Computed values

formula	symmetry	method	wavelength of the dip in reflectivity [nm]	reflectance at the dip [%]
Sc2W2C3	C2/m	r2SCAN	410	38
RbAu2Tl2	C2/m	r2SCAN	500	44
Pt2Mo-type VNi₂	-	r2SCAN	660	59
Y₈GeP₃Te₃	R3̄m, #166	r²SCAN+rVV10	670	27
La3Pd4Zn2	C2/m	r2SCAN	500	41
Mg₂VRh₃	P4/mmm, #123	r2SCAN	470	53
Ti₅Ir₄Zn	P4/mmm, #123	r2SCAN	480	46
NdMn₂Si₂	I4/mmm, #139	r2SCAN	410	43
TaNb₂	I4/mmm, #139	r2SCAN	580	47
La4NS3	I4/mmm	r2SCAN	560	7
SrRuAs2	P4/nmm	r2SCAN	430	36
Y₄NSe₂S	P2/m, #10	r2SCAN	460	16